At the r2SCAN+rVV10 level, K4Zr3Se14 in C2/c shows a cell volume V of 2515 Å³ and a number of atoms in the cell of 84.
According to GGA-PBEsol, B2 LaMg has a cell volume V of 59.87 Å³, a number of atoms in the cell of 2 and a volume per atom of 29.93 Å³.
According to LDA, MoSeTe in P6$_3$mc has a cell volume V of 128.3 Å³ and a number of formula units Z of 2.
According to GGA-PBE, Ca$_3$FeAl$_2$Si$_3$ in P6$_3$/mmc has a cell volume V (18 atoms) of 389.5 Å³.
At the r²SCAN level, LiCaO in P4/mmm shows a cell volume V of 47.22 Å³, a number of atoms in the cell of 3 and a volume per atom of 15.74 Å³.
At the r2SCAN+rVV10 level, FrRb$_3$H$_4$ in I4/mmm shows a cell volume V of 451.8 Å³ and a number of formula units Z of 2.
According to GFN1-xTB (tight binding), SiC in C2/c has a cell volume V (16 atoms) of 176.3 Å³.
According to RPBE, pyrite-type RuSe$_2$ has a cell volume V (Z = 4) of 220.1 Å³ and a volume per atom of 18.34 Å³.
At the r2SCAN+rVV10 level, PdPS in Pbcn shows a cell volume V of 434.6 Å³, a number of atoms in the cell of 24 and a volume per atom of 18.11 Å³.
According to GGA-PBE, NaBaSnBiO$_6$ in F-43m has a cell volume V (Z = 4) of 589.4 Å³.
According to vdW-DF3-opt2, GeAs$_2$Te$_4$ in R3m has a cell volume V (hexagonal axes) of 569.7 Å³ and a number of atoms in the cell of 21.
At the GGA-PBEsol level, hcp Al in P6$_3$/mmc shows a cell volume V of 32.61 Å³ and a number of atoms in the cell of 2.
According to GGA-PBE, cubic Rb$_2$KYF$_6$ has a cell volume V of 850.4 Å³ and a number of formula units Z of 4.
According to SevenNet-l3i5+D3(BJ) (machine-learned potential), K3NaNb4O12 in Im-3m has a cell volume V (40 atoms) of 521.2 Å³.
According to r²SCAN, KTiS2 in R-3m has a cell volume V (hexagonal axes) of 251.6 Å³ and a number of atoms in the cell of 12.
At the GGA-PBEsol level, Sr2Ti2Bi2OF2 in I4/mmm shows a cell volume V of 356.5 Å³ and a number of atoms in the cell of 18.
At the r²SCAN level, Na2TeF6 in P312 shows a cell volume V (Z = 1) of 133.0 Å³ and a volume per atom of 14.77 Å³.
At the r2SCAN+SOC level, LaAgPt$_2$Tl$_2$ in Cccm shows a cell volume V (Z = 4) of 530.8 Å³ and a volume per atom of 22.12 Å³.
At the GGA-PBEsol level, Ba$_2$RhZnSe$_6$ in Fm-3m shows a cell volume V of 990.3 Å³ and a number of formula units Z of 4.
At the PET-MAD-S 1.6 (machine-learned potential) level, Ni$_3$S$_2$ in R32 shows a cell volume V (hexagonal axes, Z = 3) of 197.1 Å³.
At the r²SCAN level, YGa$_2$ in P6/mmm shows a cell volume V (3 atoms) of 62.48 Å³ and a volume per atom of 20.83 Å³.
According to r²SCAN, Sr5B3O9F in Cm has a cell volume V (Z = 2) of 532.9 Å³.
At the rigid-ion Morse (force field) level, TiGeO$_4$ in I-4m2 shows a cell volume V of 129.5 Å³ and a number of formula units Z of 2.
At the r²SCAN level, Co$_2$NiAl$_3$ in C2/m shows a cell volume V (Z = 2) of 141.7 Å³ and a volume per atom of 11.81 Å³.